First-principles data

crystal & space group & functional & result \\
\hline
Sc$_2$Hf$_2$C$_3$Cl$_2$ & No. 164 & DFT (r2SCAN) & incompressibility 59 GPa \\
Mg$_6$LaSc & No. 123 & LDA+SOC & density of states within about 0.2 eV of the Fermi energy 0.606 states/eV per atom \\
LaTiO$_3$Br & No. 12 & DFT (r2SCAN) & volume per atom 17.6 Å3/atom \\
Ba2Sr3GaAl5 & P-6m2 & DFT (r2SCAN) & Ba 5d partial density of states at the Fermi level per eV per Ba atom 0.52; Sr 4d partial density of states at the Fermi level per eV per Sr atom 0.51; Ga 4s partial density of states at the Fermi level per eV per Ga atom 0.010; Ga 4p partial density of states at the Fermi level per eV per Ga atom 2.01; Al 3p partial density of states at the Fermi level per eV per Al atom 0.36 \\